Calculated properties

r2SCAN+U gives H3O16P4W2 [P1] an effective density of valence states at 300 K of 5.1e+20 per cm³, a distance to the next valence band of its spin of 0.09 eV and a distance to the valence top of the other spin of 1.87 eV.

PBEsol+DMFT predicts that NiSbY [P63/mmc] (using the YNiAs cell parameters) has a largest lasting moment of a d shell in the paramagnet of 0.025 μB, a largest instantaneous moment of a d shell of 0.920 μB and a mass enhancement of the quasiparticles of 1.054.

r2SCAN meta-GGA predicts that Au3Nb2 [I4/mmm] has a mean Bader basin volume (Nb) of 14.3 Å³ and a mean Bader basin volume (Au) of 19.5 Å³.

r2SCAN+rVV10 predicts that HgIInS [P3m1] has a layer thickness between outermost nuclei of 5.60 Å, a layer strain when freed of -0.2 %, a layer spacing in the crystal of 8.82 Å and a shortest contact between layers of 3.97 Å.